DFT results

Crystal, Symmetry, System, Method, Remark, Result
Mg2GeO4, "Imma, no. 74", "N_{O} center, site 8i at 0.22 0.25 0.0", r2SCAN with HSE06 band edges, further charges may be stable, emission width at 300 K (hole capture at charge -1) 0.69 eV
Zn2TiO4, "P4_322, no. 95", v_{Ti} center, r2SCAN with HSE06 band edges, further charges may be stable, emission width at 300 K (hole capture at charge -4) 0.44 eV
zinc-blende CdS, F-43m, interstitial S, r2SCAN with HSE06 band edges, -, emission width at 300 K (electron capture at charge +1) 0.38 eV
orthorhombic MgGeN2, -, Al_{Ge} center, r2SCAN with HSE06 band edges, further charges may be stable, emission width at 300 K (electron capture at charge 0) 0.50 eV
Ca2BiO2(AsO4), "Cmc2_1, no. 36", "N_{O} center, site 4a at 0 0.18 0.76", r2SCAN with HSE06 band edges, -, emission width at 300 K (electron capture at charge 0) 0.60 eV
MgSeO4, "Pnma, no. 62", Mg_{i} center, r2SCAN with HSE06 band edges, further charges may be stable, emission width at 300 K (hole capture at charge +1) 0.86 eV
MgZnSeS, P3m1, Mg vacancy, r2SCAN with HSE06 band edges, -, emission width at 300 K (electron capture at charge -1) 0.35 eV
ordered Mg0.5Zn0.5Se, "Pmn2_1, no. 31", Co_{Mg} center, r2SCAN+rVV10 with HSE06 band edges, -, emission width at 300 K (hole capture at charge -1) 0.28 eV
KBaYSi2O7, "P2_1/c, no. 14", Na_{Ba} center, r2SCAN with HSE06 band edges, further charges may be stable, emission width at 300 K (electron capture at charge 0) 0.77 eV
yttrium aluminum garnet (Y3Al5O12), -, "Cr_{Al} center, site 16a at 0 0 0", DD-RSH-CAM, -, emission width at 300 K (electron capture at charge +1) 0.77 eV
hexagonal InGaO3, "P6_3/mmc, no. 194", Mg_{Ga} center, r2SCAN with HSE06 band edges, -, emission width at 300 K (electron capture at charge 0) 0.60 eV
Y2MoO3(SeO3)3, "P-1, no. 2", vanadium incorporated on the Mo sublattice, r2SCAN with HSE06 band edges, -, emission width at 300 K (electron capture at charge 0) 0.63 eV